When Fe1 N8 Na4 U3 (C2/m, #12) is calculated with r2SCAN meta-GGA, the unit-cell volume (32 atoms) is 450.9 Å³. We ran rVV10 on S2 Se4 Zr3 (P-3m1, #164) and found that its cell volume is 225.3 Å³ and its number of atoms in the cell is 9. When Ag2 F5 Sc1 (Immm, #71) is calculated with r2SCAN meta-GGA, the unit cell volume is 230.9 Å³ and the number of formula units Z is 2. We ran PBEsol+D3(BJ) on Rb1 Se1 (P-6m2, #187) and found that its unit cell volume (4 atoms) is 137.3 Å³. When Rh1 Ru1 V6 (Cmmm, #65) is calculated with r2SCAN meta-GGA, the unit cell volume (16 atoms) is 211.0 Å³ and the volume per atom is 13.19 Å³. When Ga1 Mn1 S7 Y3 (P6$_{3}$, #173) is calculated with r2SCAN meta-GGA, the unit cell volume is 500.2 Å³ and the number of formula units Z is 2. We ran DFT (PBEsol) on Cd4 S1 Se4 Zn1 (Cm, #8) and found that its cell volume V is 520.4 Å³ and its number of formula units Z is 2. When Fe3 Ir1 Ni4 (C2/m, #12) is calculated with r2SCAN meta-GGA, the unit-cell volume (Z = 2) is 185.6 Å³. When B1 N3 Zn3 (P4/mmm, #123) is calculated with rVV10, the conventional cell volume is 76.27 Å³ and the number of atoms in the cell is 7. We ran DFT (PBEsol) on Ba2 O6 Sn1 Ti1 (P4/mmm, #123) and found that its volume of the conventional unit cell (Z = 1) is 134.0 Å³. We ran revPBE+D3(BJ) on Au1 I1 O4 (I-42m, #121) and found that its cell volume (12 atoms) is 201.7 Å³. When La2 Mg1 Tl1 (Fm-3m, #225) is calculated with r2SCAN meta-GGA, the unit cell volume is 501.8 Å³ and the number of atoms in the cell is 16.